{"compound": "Cs2Pd2PtSe4", "space_group": "Fmmm, #69", "method": "MACE-MPA-0 (machine-learned potential)", "conventional cell volume (36 atoms) [Å³]": 1100, "volume per atom [Å³]": 30.55}
{"compound": "Ag3Sn", "space_group": "P63/mmc", "method": "DFT-r2SCAN", "unit cell volume [Å³]": 150.8, "number of atoms in the cell": 8, "volume per atom [Å³]": 18.85}
{"compound": "YPd2P2", "space_group": "I4/mmm, #139", "method": "DFT-PBE", "unit-cell volume (10 atoms) [Å³]": 166.9}
{"compound": "Mo5Co3Pt2", "space_group": "P4/mmm, #123", "method": "MACE-MPA-0 (machine-learned potential)", "cell volume [Å³]": 139.6, "number of atoms in the cell": 10}
{"compound": "Ti8SiC3", "space_group": "R-3m, #166", "method": "PET-OMat-S (machine-learned potential)", "unit-cell volume (hexagonal axes) [Å³]": 533.9, "number of formula units Z": 3}
{"compound": "SnSi3C2Ge2", "space_group": "Amm2, #38", "method": "DFT-PBEsol", "cell volume [Å³]": 260.3, "number of atoms in the cell": 16}
{"compound": "Rh5Pd4", "space_group": "I4/mmm, #139", "method": "MACE-MPA-0 (machine-learned potential)", "unit cell volume (Z = 2) [Å³]": 263.9}
{"compound": "MgCu2-type ZrW2", "method": "PET-OMat-S (machine-learned potential)", "unit cell volume [Å³]": 450.1, "number of atoms in the cell": 24, "volume per atom [Å³]": 18.76}
{"compound": "CsUAgSe3", "space_group": "Cmcm", "method": "PET-OMat-S (machine-learned potential)", "conventional cell volume (Z = 4) [Å³]": 756.7}
{"compound": "In5P2As3", "space_group": "Imm2, #44", "method": "GFN1-xTB (tight binding)", "unit cell volume [Å³]": 548.1, "number of formula units Z": 2}
{"compound": "MgHg3Se4", "space_group": "Amm2, #38", "method": "DFT-PBEsol", "cell volume V [Å³]": 452.9, "number of atoms in the cell": 16}
{"compound": "Hf2Zr2CN3", "space_group": "Pmmm, #47", "method": "DFT-r2SCAN", "cell volume V [Å³]": 96.56, "number of formula units Z": 1}
{"compound": "Zr3SnC", "space_group": "Pm-3m, #221", "method": "r2SCAN+rVV10", "unit-cell volume [Å³]": 94.25, "number of atoms in the cell": 5}
{"compound": "V2CrTa3C6", "space_group": "P-6, #174", "method": "r2SCAN+rVV10", "unit cell volume (12 atoms) [Å³]": 129.9}
{"compound": "Ni4Cu2GaAl", "space_group": "Pmm2, #25", "method": "DFT-r2SCAN", "cell volume V [Å³]": 90.40, "number of formula units Z": 1}
{"compound": "KNaSe", "space_group": "P4/nmm, #129", "method": "DFT (LDA)", "volume of the unit cell [Å³]": 159.0, "number of formula units Z": 2}